First-principles data

| Crystal | Symmetry | System | Theory | Result |
|---|---|---|---|---|
| potassium metaborate (KBO<sub>2</sub>) | No. 167 | - | r2SCAN+D3 | calculated min. direct gap 4.91 eV |
| Tl<sub>2</sub>HfSe<sub>3</sub> | No. 11 | F<sub>Se</sub> defect, 2e (0.13, 0.25, 0.69), under optimal growth conditions for forming this defect | r2SCAN+rVV10 with HSE06 band edges | defect formation energy of the +1 charge state for E<sub>F</sub> at the valence band edge -0.06 eV; defect formation energy of the 0 charge state for E<sub>F</sub> at the valence band edge 0.95 eV |